Calculated properties

compound; symmetry; theory; volume of the conventional unit cell (40 atoms) [Å³]; volume per atom [Å³]
SrZn(SeO3)2; P2_1/c; r2SCAN; 628.4; 15.71